Task: estimate the HSE result for Ba2BiSbO6 [#12].
Answer: unit cell volume (20 atoms) 312.3 Å³

Q: What does r²SCAN give for Tl2Nb2F11 [#139]?
A: The conventional cell volume is 560.4 Å³, the number of formula units Z is 2 and the volume per atom is 18.68 Å³.

Q: What does DFT-LDA give for GeSe [R-3m]?
A: The unit cell volume (hexagonal axes, Z = 6) is 262.7 Å³.

Q: What does HISS give for TaAu3 [Pmmn]?
A: The volume of the unit cell is 136.3 Å³, the number of atoms in the cell is 8 and the volume per atom is 17.04 Å³.

Task: estimate the r²SCAN result for NiPO4 (nickel(III) phosphate) [#152].
Answer: conventional cell volume 230.6 Å³ and number of atoms in the cell 18

Task: estimate the r²SCAN result for Sr4Te2BrCl3 [#8].
Answer: volume of the conventional unit cell 661.3 Å³ and number of formula units Z 2

Task: estimate the HSE result for RbHg2TaF8 [P-31c].
Answer: unit cell volume 578.9 Å³, number of formula units Z 2 and volume per atom 24.12 Å³

Task: estimate the SevenNet-l3i5 (machine-learned potential) result for Sr2Ni4CuSb3 [P-4m2].
Answer: unit-cell volume 198.2 Å³ and number of formula units Z 1

Task: estimate the GGA-PBEsol result for KNaEuNbO5 [#129].
Answer: volume of the unit cell 262.3 Å³ and number of atoms in the cell 18

Q: What does optB86b-vdW give for Cu2Ta3S6 [#63]?
A: The cell volume V (44 atoms) is 760.3 Å³ and the volume per atom is 17.28 Å³.

Task: estimate the rVV10 result for Y3B2 [#166].
Answer: unit cell volume (hexagonal axes) 344.3 Å³, number of formula units Z 3 and volume per atom 22.95 Å³

Task: estimate the r²SCAN result for YAu2Zn4 [#136].
Answer: unit-cell volume (14 atoms) 246.3 Å³

Task: estimate the r2SCAN+rVV10 result for RbB4N4 [#164].
Answer: unit cell volume (18 atoms) 325.1 Å³

Task: estimate the r2SCAN+rVV10 result for BiC6F3 [P-1].
Answer: volume of the unit cell 449.6 Å³ and number of atoms in the cell 40

Task: estimate the rSCAN result for AuPO4 (gold(III) phosphate) [#82].
Answer: unit-cell volume (12 atoms) 148.3 Å³

Task: estimate the GGA-PBEsol result for CuGaS2 (copper gallium sulfide) [#156].
Answer: unit cell volume (4 atoms) 73.85 Å³ and volume per atom 18.46 Å³